1. β-Zr2N2S(0001) with a hexagonal Tc(0001) overlayer: r²SCAN+rVV10 shortest distance across 2.10 Å, interface dipole 0.57 eV
2. SrLaAgSe3 in P21/m, no. 11: r²SCAN+rVV10 energy above hull 38 meV/atom, cohesive energy 4.69 eV/atom, density 5.74 g/cm³
3. silver ditungstate(011) surface in P-1, no. 2, outermost layer Ag, subsurface O: r2SCAN meta-GGA outer atoms move out from slab middle (Ag) -0.49 Å
4. zincblende gallium arsenide in F-43m, no. 216, pair made of a substitutional Sn impurity at the Ga site and a substitutional Sn impurity at the Ga site (Sn_{Ga}–Sn_{Ga}): r2SCAN meta-GGA lowest energy found relative to the nearest pair (charge +2, 5.67 Å apart) -0.09 eV
5. AgCu2NiCl6 in R-3: r²SCAN+U magnetic moment 0.10 μB/atom
6. Bi3AsS6 in P21/m, no. 11: HSE06 hybrid DFT calculated least direct gap 1.18 eV, calculated band gap with spin-orbit coupling 0.96 eV, calculated least direct gap with spin-orbit coupling 1.04 eV
7. GeAsSe in Pnna, no. 52: r²SCAN+rVV10 hole mass (along c) 1.1 m_e, hole mass (along b) 1.7 m_e, hole mass (along a) 2.5 m_e
8. InAl3P3As in P3m1, no. 156, keeping the InAl3P3Sb lattice: HSE06 hybrid DFT lowest optical phonon at the zone centre (negative if imaginary) 62.21 cm⁻¹
9. Mg4La2NiAu in Amm2, no. 38, neutral native La interstitial (La_{i}), supercell size: 32 atoms: GGA-PBEsol density of states within about 0.4 eV of the Fermi level 0.660 states/eV per atom
10. ZrCoNiSi2 in I-4m2, -1% uniaxial strain along [001]: PET-OMat-S (machine-learned potential) lowest optical phonon at the zone centre (negative if imaginary) 138.0 cm⁻¹
11. TaHPo2 in R3m, no. 160: r²SCAN+rVV10 mean Bader basin volume (Ta) 14.7 Å³, mean Bader basin volume (H) 5.6 Å³, mean Bader basin volume (Po) 34.0 Å³
12. C10H10N8O6S in C2/c: r²SCAN+rVV10 nearest neighbours (H–N) 1.03 Å, nearest neighbours (C–H) 1.08 Å, nearest neighbours (C–O) 1.22 Å, nearest neighbours (C–N) 1.31 Å, nearest neighbours (C–C) 1.39 Å, nearest neighbours (O–S) 1.46 Å